{"compound": "Te4O9", "space_group": "R-3", "system": "(0001) surface", "method": "r2SCAN+rVV10", "surface energy [J/m2]": 0.27}